Simulation summary

## ScCu₂O₄ in I4₁/a, No. 88
r²SCAN results
remark: other calculations of this phase find no net moment
magnetic moment per formula unit: 1.00 μB

## PaNi₃ in P6₃/mmc, No. 194
r²SCAN results
magnetic moment: 0.00 μB per formula unit

## Mg₃NiO₄ in Cmcm, No. 63
r2SCAN+U results
total spin moment: 0.00 μB/formula unit

## B2 CoFe in Pm-3m
PBE results
total magnetic moment: 4.53 μB per formula unit

## MgMnO₂(OH)₂ in Pm, No. 6
r²SCAN results
magnetic moment per formula unit: 0.00 μB

## BaSrCoUO₆ in P2₁, No. 4
r2SCAN+U results
total spin moment: 0.00 μB/formula unit

## Cs₃RbRhO₄ in Cm, No. 8
PBEsol results
remark: another spin order may be lower
total moment μ_tot: 3.00 μB per formula unit

## Ir₂RuFe₆Ni₃ in Cmmm, No. 65
r²SCAN results
remark: another spin order may be lower
net magnetic moment: 23.11 μB per formula unit